Crystal & Symmetry & System & Functional & Result \\
\hline
Ca$_{2}$CoNbO$_{6}$ & P2$_{1}$/c, monoclinic & at 600 K & r²SCAN+U & frequency at which the normalised accumulated lattice thermal conductivity reaches 50% 81 cm^-1; frequency at which the normalised accumulated lattice thermal conductivity reaches 90% 297 cm^-1 \\
Mn$_{2}$Fe(PO$_{4}$)$_{3}$ & C2/c, monoclinic & at 300 K & r²SCAN+U & frequency at which the normalised accumulated lattice thermal conductivity reaches 90% 351 cm^-1 \\
Pr3Au3Sb4 & I-43d & at 600 K & r²SCAN+rVV10 & frequency at which the normalised accumulated lattice thermal conductivity reaches 50% 28 cm^-1; frequency at which the normalised accumulated lattice thermal conductivity reaches 90% 64 cm^-1 \\
stannite copper magnesium tin sulfide & - & at 300 K & r2SCAN meta-GGA & frequency at which the normalised accumulated lattice thermal conductivity reaches 50% 34 cm^-1; frequency at which the normalised accumulated lattice thermal conductivity reaches 90% 59 cm^-1 \\